Computed values

* In5GaPAs5 (Cm): PBEsol cell volume 642.5 Å³, number of atoms in the cell 24
* Al4PtCo3 (R3): PBEsol unit cell volume (hexagonal axes, Z = 3) 299.8 Å³
* Rb2HAsO4·2H2O (P21/c): r²SCAN cell volume V 733.0 Å³, number of formula units Z 4
* In4AsSb3 (R3m): HSE12s unit cell volume (hexagonal axes) 799.6 Å³, number of formula units Z 3, volume per atom 33.32 Å³